Simulation summary

[r2SCAN] Sc₂MnIr₃Si₄ (space group No. 115): 3d orbital population per Sc atom (occupied states) = 1.8, EF-referenced center of mass of the occupied Sc 3d partial DOS = -2.21 eV, 3d orbital population per Mn atom (occupied states) = 5.7, EF-referenced center of mass of the occupied Mn 3d partial DOS = -2.78 eV, 5d orbital population per Ir atom (occupied states) = 8.2, EF-referenced center of mass of the occupied Ir 5d partial DOS = -3.61 eV
[LDA] BaAg₂SnS₂Se₂ (space group No. 5), +1% (001) biaxial strain: theoretical bandgap = 0.20 eV
[r²SCAN+U shifted to the HSE06 gap] UZr₂F₁₁ (space group No. 72): theoretical absorption onset relative to the band gap = 0.05 eV, energy at which direct absorption first reaches 10 per micrometre = 2.48 eV, coefficient of direct absorption for 589 nm light = 1.4 per μm, ideal solar cell efficiency for a 0.5 μm thick absorber with direct absorption only = 18.1 %
[HSE06] CaBe₂N₂ (space group No. 140): theoretical bandgap = 3.68 eV
[r2SCAN] ordered Cd₀.₂Zn₀.₈S(100) (space group No. 44): surface energy per unit area = 0.51 J/m^2
[r2SCAN] Bi6SeO12 (space group R-3): effective hole mass parallel to the ab plane = 1.6 m0, mh* along c = 1.2 m0
[r2SCAN] ordered Cr₂Se₁.₅S₁.₅ (space group No. 146), at 600 kelvin: cutoff frequency for 50% of the phonon heat transport in 100 nm grains = 73 cm⁻¹, cutoff frequency for 90% of the phonon heat transport in 100 nm grains = 139 cm⁻¹
[rVV10] Zr₃S₂Te₄ (space group No. 156), Nb substitutional on Zr (Nb(Zr)) (site 2 of 3), 1 in every 12 substituted (remark: doubtful): substitution energy E_sub = 1.47 eV
[r2SCAN] Ir3PdGa4 (space group P4/mmm): E_form = -0.44 eV/atom
[r2SCAN] Ti6PtIn (space group Pm-3): density of states within about 0.4 eV of the Fermi energy = 1.107 states/eV per atom
[r²SCAN + SOC] SrTiV₂O₈ (space group No. 12), mobile electrons: thermopower S with 1e+18 carriers/cm³ at room temperature = -561 uV/K, thermopower S with 1e+19 carriers/cm³ at room temperature = -364 uV/K, thermopower S with 1e+20 carriers/cm³ at room temperature = -179 uV/K, thermopower S with 1e+21 carriers/cm³ at room temperature = -37 uV/K
[r²SCAN+rVV10] stannite Ag₂CdGeSe₄: shortest Ge–Se bond length = 2.38 angstrom, shortest Ag–Se bond length = 2.62 angstrom, shortest Cd–Se bond length = 2.67 angstrom